DFT results

TiAgCo$_{4}$ (space group F$\bar{4}$3m) by r²SCAN (remark: doubtful) → unit cell volume 305.4 Å³, number of atoms in the cell 24
SrThCl$_{6}$ (space group R$\bar{3}$) by PBEsol → unit cell volume (hexagonal axes, 24 atoms) 770.8 Å³